First-principles data

Compound & Symmetry & Method & Remark & Result \\
\hline
Bi₃GaBr₃ (bismuth gallium bromide) & No. 221 & PET-OMAD-S (machine-learned potential) & - & cell volume V (7 atoms) 218.5 Å³ \\
Be₂SSe₃Sn₂ & No. 156 & TM & doubtful: the cell isn't fully relaxed & unit cell volume 186.5 Å³; number of atoms in the cell 8 \\
Mn3WO6 & R-3 & rSCAN & not the ground state & conventional cell volume (hexagonal axes, Z = 6) 704.5 Å³ \\
VNiP & Pnma & GGA-PBE & - & volume of the conventional unit cell (12 atoms) 139.9 Å³ \\
Mg₃P₂ (magnesium phosphide) & No. 164 & SevenNet-l3i5 (machine-learned potential) & - & unit-cell volume (5 atoms) 97.88 Å³ \\
Ba₈PSb₃ & No. 38 & HSE & - & unit cell volume 998.8 Å³; number of formula units Z 2; volume per atom 41.62 Å³ \\
GeNiS & No. 198 & r²SCAN+rVV10 & - & unit cell volume 175.8 Å³; number of formula units Z 4 \\
SrAuAs (strontium gold arsenide) & No. 194 & LDA & - & unit cell volume 140.6 Å³; number of atoms in the cell 6; volume per atom 23.44 Å³ \\
RbGe4Nb16Te16 & C2/m & r²SCAN+rVV10 & - & conventional cell volume (74 atoms) 2020 Å³ \\
KBr & Cmcm & PET-OMAD-S+D3(BJ) (machine-learned potential) & - & unit cell volume 328.6 Å³; number of formula units Z 4 \\
LiCuP₂ (lithium copper phosphide) & No. 12 & r²SCAN-L & - & conventional cell volume (Z = 2) 141.5 Å³ \\
Sr-Pt-Au compound Sr₆Pt₂Au & No. 162 & GGA-PBEsol & - & conventional cell volume 336.8 Å³; number of formula units Z 1; volume per atom 37.42 Å³ \\
ZrSnPtS6 & Cm & optPBE-vdW & - & cell volume V 403.9 Å³; number of formula units Z 2; volume per atom 22.44 Å³ \\
chalcostibite CuS₂Sb & - & vdW-DF2 & - & unit-cell volume (Z = 4) 388.8 Å³ \\
CeTi₂O₆ (cerium titanium oxide) & No. 12 & r²SCAN+rVV10 & - & unit cell volume (18 atoms) 221.8 Å³; volume per atom 12.32 Å³ \\
As₂BeO₆ & No. 162 & r²SCAN & - & conventional cell volume 79.20 Å³; number of atoms in the cell 9 \\
Ta6Pt7 & R-3m & GGA-PBEsol & - & unit cell volume (hexagonal axes, Z = 3) 636.3 Å³; volume per atom 16.31 Å³ \\
ZnSiN2 & P-6m2 & r²SCAN+D3(BJ) & - & unit cell volume 45.59 Å³; number of formula units Z 1; volume per atom 11.40 Å³ \\
Ti2Pt & I4/mmm & r²SCAN & - & unit cell volume 95.18 Å³; number of atoms in the cell 6 \\
Pr-Co-Ga compound PrCo₂Ga₈ & No. 55 & r²SCAN & - & cell volume (44 atoms) 706.2 Å³ \\
Nb-Bi compound Nb₅Bi & No. 131 & r²SCAN & - & conventional cell volume (Z = 4) 455.8 Å³ \\
hematite (Fe₂O₃) & - & BLYP & - & cell volume (hexagonal axes, Z = 6) 311.4 Å³ \\
fcc Ru & - & PET-OMAD-S (machine-learned potential) & - & conventional cell volume (4 atoms) 53.49 Å³; volume per atom 13.37 Å³ \\
Hf-Nb-Mo compound Hf₂NbMo₃ & No. 166 & mBEEF & - & unit cell volume (hexagonal axes) 322.3 Å³; number of formula units Z 3 \\